DFT results

Crystal; Space group; System; Method; Height of the lowest empty d state above the conduction band bottom from one-shot GW on top of HSE06 [eV]
Li₄NbO₅; #2; start: HSE06; spin-polarised G0W0@HSE06; 3.76
Fe₂AlVO₆; #146; -; spin-polarised G0W0@HSE06; 0.00
NiN₂O₂F₄; #12; start: HSE06; spin-polarised G0W0@HSE06; 4.60